crystal	symmetry	functional	result
BaBi2Ga2O7	C2, No. 5	DFT-r2SCAN	elastic constant (C44) 20.1 GPa; elastic constant (C55) 19.9 GPa; elastic constant (C66) 27.7 GPa; elastic constant (C15) 9.1 GPa; elastic constant (C25) 1.2 GPa; elastic constant (C35) 5.1 GPa
RbRh5S8	C2/m, No. 12	DFT-r2SCAN	elastic constant (C11) 122 GPa; elastic constant (C12) 56.4 GPa; elastic constant (C13) 48.1 GPa; elastic constant (C22) 182 GPa; elastic constant (C23) 61.2 GPa; elastic constant (C33) 116 GPa
C2H9Cl2NNiO4	P21, No. 4	r2SCAN+U+rVV10	elastic constant (C46) 2.7 GPa
Hf3Zr3FeTe2	P-62m, No. 189	DFT-r2SCAN	elastic constant (C11) 205 GPa; elastic constant (C12) 85.7 GPa; elastic constant (C13) 87.7 GPa; elastic constant (C33) 166 GPa; elastic constant (C44) 83.1 GPa
barium metatantalate	Pbam, No. 55	DFT-r2SCAN	elastic constant (C11) 215 GPa; elastic constant (C12) 114 GPa; elastic constant (C13) 109 GPa; elastic constant (C22) 148 GPa; elastic constant (C23) 47.2 GPa; elastic constant (C33) 439 GPa
Pd4Sn3Ge	Pm	DFT-r2SCAN	elastic constant (C11) 157 GPa; elastic constant (C12) 118 GPa; elastic constant (C13) 91.5 GPa; elastic constant (C22) 138 GPa; elastic constant (C23) 96.0 GPa; elastic constant (C33) 134 GPa
BiVO(PO4)	P-1	r2SCAN+U	elastic constant (C45) 20.4 GPa; elastic constant (C46) 2.4 GPa; elastic constant (C56) 11.4 GPa
Ca4Al6O12(SO4)	I-4	DFT-r2SCAN	elastic constant (C11) 108 GPa; elastic constant (C12) 57.2 GPa; elastic constant (C13) 61.8 GPa; elastic constant (C33) 109 GPa; elastic constant (C44) 43.8 GPa; elastic constant (C66) 43.3 GPa
TlNbO4	P2/c, No. 13	DFT-r2SCAN	elastic constant (C44) 53.3 GPa; elastic constant (C55) 63.2 GPa; elastic constant (C66) 36.1 GPa; elastic constant (C15) 1.3 GPa; elastic constant (C25) -1.7 GPa; elastic constant (C35) 5.4 GPa
Y4RuIr3	I4/mmm, No. 139	DFT-r2SCAN	elastic constant (C11) 212 GPa; elastic constant (C12) 97.0 GPa; elastic constant (C13) 99.3 GPa; elastic constant (C33) 205 GPa; elastic constant (C44) 57.2 GPa; elastic constant (C66) 35.9 GPa
Sr5Mg4	C2/m, No. 12	DFT-r2SCAN	elastic constant (C11) 16.5 GPa; elastic constant (C12) 16.5 GPa; elastic constant (C13) 12.8 GPa; elastic constant (C22) 24.7 GPa; elastic constant (C23) 15.5 GPa; elastic constant (C33) 28.2 GPa
Ca2Ag4Al5	Fmmm, No. 69	DFT-r2SCAN	elastic constant (C44) 20.7 GPa; elastic constant (C55) 57.4 GPa; elastic constant (C66) 40.6 GPa
MnCo	Cmmm, No. 65	DFT-r2SCAN	elastic constant (C44) 35.1 GPa; elastic constant (C55) 144 GPa; elastic constant (C66) 133 GPa
tetragonal CsAuCl3 perovskite	I4/mmm	r2SCAN+rVV10	elastic constant (C11) 34.9 GPa; elastic constant (C12) 20.8 GPa; elastic constant (C13) 6.6 GPa; elastic constant (C33) 44.6 GPa; elastic constant (C44) 6.8 GPa; elastic constant (C66) 10.7 GPa
Ni2VO3(PO4)	Cm, No. 8	r2SCAN+U	elastic constant (C46) 3.2 GPa
Ba2SrGe12O27	C2	DFT-r2SCAN	elastic constant (C44) 46.1 GPa; elastic constant (C55) 52.2 GPa; elastic constant (C66) 40.7 GPa; elastic constant (C15) -4.2 GPa; elastic constant (C25) 2.4 GPa; elastic constant (C35) -0.2 GPa
ZrZn2Ga3	Cmmm, No. 65	DFT-r2SCAN	elastic constant (C44) 65.2 GPa; elastic constant (C55) 60.4 GPa; elastic constant (C66) 56.6 GPa
TaFeRuIr	Pmmm, No. 47	DFT-r2SCAN	elastic constant (C44) 125 GPa; elastic constant (C55) 160 GPa; elastic constant (C66) 160 GPa
SrCaGaSi	Amm2	DFT-r2SCAN	elastic constant (C11) 106 GPa; elastic constant (C12) 20.4 GPa; elastic constant (C13) 21.0 GPa; elastic constant (C22) 82.9 GPa; elastic constant (C23) 25.6 GPa; elastic constant (C33) 67.4 GPa
Ag2Ru2O7	C2/m, No. 12	DFT-r2SCAN	elastic constant (C11) 212 GPa; elastic constant (C12) 57.6 GPa; elastic constant (C13) 74.9 GPa; elastic constant (C22) 57.3 GPa; elastic constant (C23) 55.2 GPa; elastic constant (C33) 76.7 GPa
ZrPtGe	F-43m	DFT-r2SCAN	elastic constant (C11) 224 GPa; elastic constant (C12) 124 GPa; elastic constant (C44) 80.3 GPa
AuSn5P4	I4/mmm, No. 139	DFT-r2SCAN	elastic constant (C11) 133 GPa; elastic constant (C12) 72.0 GPa; elastic constant (C13) 34.7 GPa; elastic constant (C33) 160 GPa; elastic constant (C44) 23.5 GPa; elastic constant (C66) 64.6 GPa
Sc3CoPt2	Cmmm	DFT-r2SCAN	elastic constant (C11) 215 GPa; elastic constant (C12) 87.4 GPa; elastic constant (C13) 101 GPa; elastic constant (C22) 215 GPa; elastic constant (C23) 100 GPa; elastic constant (C33) 202 GPa
Ga7BN8	Cm, No. 8	DFT-r2SCAN	elastic constant (C44) 123 GPa; elastic constant (C55) 107 GPa; elastic constant (C66) 105 GPa; elastic constant (C15) 2.2 GPa; elastic constant (C25) 7.0 GPa; elastic constant (C35) -2.3 GPa
copper(I) tetrafluoroborate	P21/c, No. 14	DFT-r2SCAN	elastic constant (C11) 27.7 GPa; elastic constant (C12) 12.4 GPa; elastic constant (C13) 11.7 GPa; elastic constant (C22) 32.2 GPa; elastic constant (C23) 11.9 GPa; elastic constant (C33) 39.7 GPa
ZnSb2F12	P-1	r2SCAN+rVV10	elastic constant (C44) 20.9 GPa; elastic constant (C55) 22.7 GPa; elastic constant (C66) 18.5 GPa; elastic constant (C14) -5.1 GPa; elastic constant (C15) -2.7 GPa; elastic constant (C16) 1.5 GPa
Ca6AuZn	I4/mmm, No. 139	DFT-r2SCAN	elastic constant (C11) 43.1 GPa; elastic constant (C12) 20.1 GPa; elastic constant (C13) 16.8 GPa; elastic constant (C33) 40.6 GPa; elastic constant (C44) 15.9 GPa; elastic constant (C66) 19.7 GPa
C9H18S2Te	P21, No. 4	r2SCAN+rVV10	elastic constant (C44) 6.5 GPa; elastic constant (C55) 8.3 GPa; elastic constant (C66) 6.3 GPa; elastic constant (C15) -0.3 GPa; elastic constant (C25) 1.7 GPa; elastic constant (C35) -0.2 GPa
C24H32CuN8O4S2	P-1, No. 2	r2SCAN+rVV10	elastic constant (C44) 10.6 GPa; elastic constant (C55) 12.0 GPa; elastic constant (C66) 6.6 GPa; elastic constant (C14) 1.8 GPa; elastic constant (C15) 0.3 GPa; elastic constant (C16) -2.0 GPa
silver indium telluride	Pna21, No. 33	r2SCAN+rVV10 and r2SCAN	elastic constant (C11) 62.1 GPa; elastic constant (C12) 37.6 GPa; elastic constant (C13) 30.8 GPa; elastic constant (C22) 61.2 GPa; elastic constant (C23) 31.1 GPa; elastic constant (C33) 75.7 GPa
LaMgFeSnO6	Pc, No. 7	r2SCAN+U	elastic constant (C46) 1.6 GPa
MoCrB2	I-4m2, No. 119	DFT-r2SCAN	elastic constant (C11) 512 GPa; elastic constant (C12) 130 GPa; elastic constant (C13) 155 GPa; elastic constant (C33) 570 GPa; elastic constant (C44) 228 GPa; elastic constant (C66) 261 GPa